DFT results

r²SCAN gives Cu₇Tl (Fm-3m) a volumetric mass density of 10.37 g/cm³, a mean distance to the closest neighbouring atom of 2.639 Å, a unit-cell edge length a of 7.463 Å and an avg. NN distance at the Tl site (12 neighbors) of 2.639 Å.
revTPSS predicts that Co₅Fe₂Si (R-3m) has a volumetric mass density of 8.44 g/cm³ and a total density of states (TDOS) at E_F of 0.89 per eV per atom.
a learned potential predicts that Si₀.₈Sr₀.₂Ox glass has a specific mass of 2.701 g/cm³, an atom density of 66.207 atoms/nm³ and an average coordination number of the cations of 4.500.
r²SCAN predicts that Zr3Cu4Sn4 (I-42m) has a volumetric mass density of 7.16 g/cm³, an E_hull (compound itself excluded from the hull) of 39 meV/atom, a cohesive energy of 4.47 eV atom⁻¹ and a total density of states (TDOS) at E_F of 0.03 per eV per atom.
r2SCAN+rVV10 gives Br₆Cs₂Ge (Fm-3m) a volumetric mass density of 4.53 g/cm³ and a cohesive energy of 2.92 eV atom⁻¹.
r²SCAN predicts that ordered Hf₀.₅Zr₀.₅C (P4/mmm) has a volumetric mass density of 9.54 g/cm³, an E_hull (compound itself excluded from the hull) of 5 meV/atom, a cohesive energy of 7.86 eV atom⁻¹ and a total density of states (TDOS) at E_F of 0.12 per eV per atom.
r2SCAN+rVV10 predicts that N₄Ta₃ (I-4m2) has a volumetric mass density of 13.19 g/cm³, an E_hull (compound itself excluded from the hull) of 99 meV/atom, a cohesive energy of 7.58 eV atom⁻¹ and a total density of states (TDOS) at E_F of 0.17 per eV per atom.
r2SCAN+rVV10 predicts that Ni₅Rh₆ (P-1) has a volumetric mass density of 11.09 g/cm³, an E_hull (compound itself excluded from the hull) of 39 meV/atom, a cohesive energy of 5.37 eV atom⁻¹ and a total density of states (TDOS) at E_F of 1.22 per eV per atom.
r2SCAN+U predicts that CrMnO₆V (Pc) has a volumetric mass density of 4.82 g/cm³ and an E_hull (compound itself excluded from the hull) of 39 meV/atom.
r²SCAN gives MgZnTa2Nb2O12 (Cm) a volumetric mass density of 6.68 g/cm³, an E_hull (compound itself excluded from the hull) of 21 meV/atom and a cohesive energy of 6.54 eV atom⁻¹.
r2SCAN+U predicts that FeMoO₃ (P-1) has a volumetric mass density of 5.85 g/cm³ and an E_hull (compound itself excluded from the hull) of 76 meV/atom.
r²SCAN predicts that As₃BaSr₅ (P1) has a volumetric mass density of 4.08 g/cm³, an E_hull (compound itself excluded from the hull) of 48 meV/atom and a cohesive energy of 3.27 eV atom⁻¹.
r2SCAN+U predicts that ZnNiSi2O6 (C2/c) has a volumetric mass density of 4.26 g/cm³ and an E_hull (compound itself excluded from the hull) of 11 meV/atom.
r²SCAN predicts that ZnTiNb2O8 (C2/c) has a volumetric mass density of 5.35 g/cm³, an E_hull (compound itself excluded from the hull) of 5 meV/atom and a cohesive energy of 6.29 eV atom⁻¹.
r²SCAN predicts that ZrTa3W4 (Im-3m) has a volumetric mass density of 16.53 g/cm³, an E_hull (compound itself excluded from the hull) of 134 meV/atom, a cohesive energy of 7.65 eV atom⁻¹ and a total density of states (TDOS) at E_F of 0.96 per eV per atom.
r2SCAN+rVV10 gives amorphous Si68Zn32 oxide (remark: a learned potential made the glass) a specific mass of 2.96 g/cm³.
r²SCAN predicts that CrTa₁₁ (Cmmm) has a volumetric mass density of 16.09 g/cm³, a mean distance to the closest neighbouring atom of 2.788 Å, a unit-cell edge length a of 4.634 Å, a b lattice parameter of 13.87 Å, a unit cell dimension c of 6.559 Å and an avg. NN distance at the Cr site (8 neighbors) of 2.769 Å.
r²SCAN gives Ba₂Nb₄O₉Ta (P4/mmm) a volumetric mass density of 7.54 g/cm³, an E_hull (compound itself excluded from the hull) of -8 meV/atom, a cohesive energy of 6.80 eV atom⁻¹ and a total density of states (TDOS) at E_F of 0.14 per eV per atom.
r²SCAN predicts that perovskite calcium metastannate has a volumetric mass density of 5.55 g/cm³, an E_hull (compound itself excluded from the hull) of -23 meV/atom and a cohesive energy of 5.25 eV atom⁻¹. Measurements on it find a density of 5.572 g/cm³ (perovskite type, X-ray cell volume).
GGA-PBEsol gives AuCuInSn₂ (P3m1) a volumetric mass density of 9.270 g/cm³, a mean distance to the closest neighbouring atom of 2.700 Å, a unit-cell edge length a of 3.955 Å, a unit cell dimension c of 8.103 Å and an avg. NN distance at the In site (11 neighbors) of 3.374 Å.
r²SCAN gives C₆Hg₂Ta₇ (P-3m1) (spin polarization neglected) a volumetric mass density of 14.86 g/cm³, a cohesive energy of 7.37 eV atom⁻¹ and a total density of states (TDOS) at E_F of 0.383 per eV per atom.
r2SCAN+rVV10 gives Ta₀.₈₁Bi₀.₁₉Ox glass (remark: a learned potential made the glass) a gravimetric density of 7.761 g/cm³, a Young's modulus of 80.222 GPa, an average coordination number of the cations of 5.661, a bond length (mean) of 2.028 Å and an energy of formation of -2.796 eV atom⁻¹.
r2SCAN+rVV10 gives Hf₀.₅₈Al₀.₂₁Sc₀.₁₃Ta₀.₀₈Ox glass (remark: a learned potential made the glass) a gravimetric density of 7.743 g/cm³, a Young's modulus of 151.839 GPa, an average coordination number of the cations of 6.005, a bond length (mean) of 2.049 Å and an energy of formation of -3.579 eV atom⁻¹.
r2SCAN+rVV10 gives amorphous As38Se62 (remark: a learned potential made the glass) a gravimetric density of 4.422 g/cm³, a Young's modulus of 14.038 GPa, an average CN of 2.377, a bond length (mean) of 2.424 Å and an energy of formation of -0.031 eV atom⁻¹.